Computed values

Calculations on a Sb-for-Ge substitution (Sb(Ge)) in BaGeO3 [P212121, No. 19] with DD-RSH-CAM yield a (+1/0) CTL above the VBM of 5.36 eV, a (+1/0) CTL below the CBM of 2.27 eV, a (0/-1) CTL above the VBM of 5.52 eV and a (0/-1) CTL below the CBM of 2.10 eV.